Simulation summary

| compound | space group | method | result |
|---|---|---|---|
| Sr-Ir-Ga compound Sr3Ir2Ga9 | Immm, #71 | DFT (r2SCAN) | N(E_F) with SOC 0.30 per eV per atom |
| Ta7P4 | C2/m | DFT (r2SCAN) | N(E_F) with SOC 0.48 per eV per atom; cohesive energy with SOC 6.84 eV atom⁻¹ |
| Y-Ir compound Y3Ir2 | R-3c, #167 | DFT (r2SCAN) | N(E_F) with SOC 0.51 per eV per atom; cohesive energy with SOC 5.70 eV atom⁻¹ |
| LaScAg2Sn2 | P3m1 | DFT (r2SCAN) | N(E_F) with SOC 0.18 per eV per atom |
| strontium calcium iridium silicide (SrCaIr2Si2) | P4mm, #99 | DFT (r2SCAN) | N(E_F) with SOC 0.48 per eV per atom |
| Sr-Ca-Ga-Sn compound SrCaGa2Sn2 | P63/mmc, #194 | DFT (r2SCAN) | N(E_F) with SOC 0.09 per eV per atom |
| W-Ru compound WRu3 | P-6m2, #187 | DFT (r2SCAN) | N(E_F) with SOC 0.98 per eV per atom; cohesive energy with SOC 6.40 eV atom⁻¹ |
| V-Ni-Pt compound VNiPt14 | P4/mmm, #123 | DFT (r2SCAN) | N(E_F) with SOC 1.19 per eV per atom; cohesive energy with SOC 5.24 eV atom⁻¹ |
| plutonium zirconium nitride (PuZr2N4) | Cmcm, #63 | DFT (r2SCAN) | N(E_F) with SOC 0.12 per eV per atom |
| holmium tungsten boride (Ho3WB7) | Cmcm, #63 | DFT (r2SCAN) | N(E_F) with SOC 0.12 per eV per atom |
| calcium tin arsenide (Ca2Sn2As3) | C2/m, #12 | r2SCAN+rVV10 | N(E_F) with SOC 0.20 per eV per atom |
| scandium zirconium manganese telluride (Sc3Zr3MnTe2) | P-62m, #189 | DFT (r2SCAN) | N(E_F) with SOC 0.63 per eV per atom |
| Ba-Cu-Au-Sn compound Ba2CuAu3Sn4 | P-4m2, #115 | DFT (r2SCAN) | N(E_F) with SOC 0.40 per eV per atom |
| cobalt iridium boride (CoIr6B3) | P21/m, #11 | DFT (r2SCAN) | N(E_F) with SOC 0.44 per eV per atom; cohesive energy with SOC 6.30 eV atom⁻¹ |
| Zr-Pt compound Zr13Pt2 | P-1, #2 | DFT (r2SCAN) | N(E_F) with SOC 1.01 per eV per atom; cohesive energy with SOC 5.80 eV atom⁻¹ |
| radium cobalt nitride (Ra3CoN3) | P63/m, #176 | DFT (r2SCAN) | N(E_F) with SOC 0.59 per eV per atom |
| Ta-W-Mo compound Ta4W5Mo4 | C2/m, #12 | DFT (r2SCAN) | N(E_F) with SOC 0.43 per eV per atom |
| CdGa2Po4 | I-4 | r2SCAN+rVV10 | N(E_F) with SOC 0.002 per eV per atom |
| Gd-Zn-Tl compound GdZnTl | P63/mmc, #194 | DFT (r2SCAN) | N(E_F) with SOC 0.40 per eV per atom |
| silver cobalt telluride (AgCo2Te4) | Fd-3m, #227 | DFT (r2SCAN) | N(E_F) with SOC 0.33 per eV per atom |
| Mn-Ir compound Mn5Ir | Amm2, #38 | DFT (r2SCAN) | N(E_F) with SOC 0.72 per eV per atom; cohesive energy with SOC 3.97 eV atom⁻¹ |
| cesium lead protactinium sulfide (Cs2Pb2PaS6) | C2/m, #12 | r2SCAN+rVV10 | N(E_F) with SOC 0.48 per eV per atom |
| Pd6AuIn5 | Immm | DFT (r2SCAN) | N(E_F) with SOC 0.34 per eV per atom |
| nickel tin arsenide (Ni6SnAs) | P4/mmm, #123 | DFT (r2SCAN) | N(E_F) with SOC 0.51 per eV per atom |
| Bi6VO12 | R-3 | DFT (r2SCAN) | N(E_F) with SOC 0.44 per eV per atom |
| NiMnI6 | C2/m | r2SCAN+U+rVV10 | N(E_F) with SOC 0.54 per eV per atom |
| Sr2AuAs2 | C2/m | r2SCAN+rVV10 | N(E_F) with SOC 0.04 per eV per atom |
| manganese rhodium antimonide (Mn2Rh3Sb) | P-3m1, #164 | DFT (r2SCAN) | N(E_F) with SOC 0.25 per eV per atom |
| V-W-Mo compound V3W3Mo2 | Immm, #71 | DFT (r2SCAN) | N(E_F) with SOC 0.49 per eV per atom |
| copper platinum telluride (CuPt2Te4) | Cmmm, #65 | r2SCAN+rVV10 | N(E_F) with SOC 0.32 per eV per atom |
| calcium iridium germanide (Ca3Ir4Ge13) | Pm-3n, #223 | DFT (r2SCAN) | N(E_F) with SOC 0.35 per eV per atom |
| Eu2VSbO7 | Ima2, #46 | DFT (r2SCAN) | N(E_F) with SOC 0.88 per eV per atom |